Computed values

RuSiO4 (P21); r2SCAN; unit cell volume (48 atoms): 540.0 Å³
WMo3 (Pmma); PBEsol; unit cell volume (8 atoms): 123.3 Å³; volume per atom: 15.42 Å³
Nb3VS10 (Pm); rVV10; cell volume (14 atoms): 322.8 Å³; volume per atom: 23.06 Å³
rhombohedral TaV2MoS6 (R3); LDA (remark: doubtful); unit cell volume (hexagonal axes, Z = 3): 473.6 Å³